Simulation summary

* (101)-oriented tetragonal magnesium cobalt hydride surface, no spin: r²SCAN surface ionisation energy 3.16 eV
* TaNb2Ga (P4/mmm): r²SCAN spectral width of the indefinite-permittivity range 0.00 eV, average interband contribution to Im(ε) in the 800–2500 nm range 44